Task: estimate the r2SCAN result for Nb2FeP in P21/m.
Answer: energy above hull 117 meV/atom, cohesive energy 5.81 eV/atom, states at Fermi level 0.45 per eV per atom, unenhanced Sommerfeld coefficient 4.20 mJ/(mol K²) and density 7.68 g/cm³

Q: What does r2SCAN give for the Ca-Sc-Pd compound CaSc2Pd9 in R-3m, rhombohedral?
A: The energy above hull is 184 meV/atom, the cohesive energy is 4.50 eV/atom, the states at Fermi level is 0.76 per eV per atom, the unenhanced Sommerfeld coefficient is 21.4 mJ/(mol K²) and the density is 8.61 g/cm³.

Task: estimate the r2SCAN result for the Ca-Cu-Ga compound Ca3Cu3Ga8 in Immm, orthorhombic.
Answer: energy above hull 20 meV/atom, cohesive energy 3.32 eV/atom, states at Fermi level 0.25 per eV per atom, unenhanced Sommerfeld coefficient 8.3 mJ/(mol K²) and density 5.79 g/cm³

Task: estimate the r2SCAN result for the hafnium nickel phosphide HfNi5P in P4/mmm, tetragonal.
Answer: energy above hull 46 meV/atom, cohesive energy 5.21 eV/atom, states at Fermi level 0.53 per eV per atom, unenhanced Sommerfeld coefficient 8.75 mJ/(mol K²), density 9.74 g/cm³ and formation energy with spin-orbit coupling -0.501 eV/atom

Q: What does r2SCAN give for the In-Ga-Sn compound In8Ga3Sn4 in P-4m2, tetragonal?
A: The energy above hull is 98 meV/atom, the cohesive energy is 2.62 eV/atom, the states at Fermi level is 0.42 per eV per atom, the unenhanced Sommerfeld coefficient is 14.8 mJ/(mol K²), the density is 6.95 g/cm³ and the formation energy with spin-orbit coupling is 0.100 eV/atom.

Q: What does r2SCAN give for the Y-Ni-Ga compound YNi5Ga7 in Imm2, orthorhombic?
A: The energy above hull is 42 meV/atom, the cohesive energy is 4.10 eV/atom, the states at Fermi level is 0.35 per eV per atom, the unenhanced Sommerfeld coefficient is 10.7 mJ/(mol K²) and the density is 8.05 g/cm³.

Q: What does r2SCAN give for the strontium iridium palladium silicide Sr2Ir3PdSi4 in P-4m2, tetragonal?
A: The energy above hull is 84 meV/atom, the cohesive energy is 5.60 eV/atom, the states at Fermi level is 0.59 per eV per atom, the unenhanced Sommerfeld coefficient is 14.0 mJ/(mol K²), the density is 9.05 g/cm³ and the formation energy with spin-orbit coupling is -0.818 eV/atom.

Task: estimate the r2SCAN result for the barium platinum gold arsenide Ba2Pt4AuAs3 in P-4m2, tetragonal.
Answer: energy above hull 111 meV/atom, cohesive energy 4.62 eV/atom, states at Fermi level 0.43 per eV per atom, unenhanced Sommerfeld coefficient 10.1 mJ/(mol K²), density 11.47 g/cm³ and formation energy with spin-orbit coupling -0.709 eV/atom

Task: estimate the r2SCAN result for Sr6MgAu2 in Immm.
Answer: energy above hull 25 meV/atom, cohesive energy 2.54 eV/atom, states at Fermi level 0.77 per eV per atom, unenhanced Sommerfeld coefficient 16.38 mJ/(mol K²), density 4.53 g/cm³ and formation energy with spin-orbit coupling -0.397 eV/atom

Q: What does r2SCAN give for the Co-Ni compound CoNi2 in P21/m, monoclinic?
A: The energy above hull is 33 meV/atom, the cohesive energy is 4.66 eV/atom, the states at Fermi level is 1.10 per eV per atom, the unenhanced Sommerfeld coefficient is 7.80 mJ/(mol K²) and the density is 9.23 g/cm³.

Q: What does r2SCAN give for the La-Ru-Cu-Ga compound LaRuCuGa2 in P4/nmm, tetragonal?
A: The energy above hull is 33 meV/atom, the cohesive energy is 4.44 eV/atom, the states at Fermi level is 0.57 per eV per atom, the unenhanced Sommerfeld coefficient is 6.75 mJ/(mol K²) and the density is 7.87 g/cm³.

Q: What does r2SCAN give for the Sr-Ir-In-Ga compound Sr2Ir4InGa3 in P-4m2, tetragonal?
A: The energy above hull is 57 meV/atom, the cohesive energy is 4.85 eV/atom, the states at Fermi level is 0.38 per eV per atom, the unenhanced Sommerfeld coefficient is 8.9 mJ/(mol K²), the density is 10.65 g/cm³ and the formation energy with spin-orbit coupling is -0.532 eV/atom.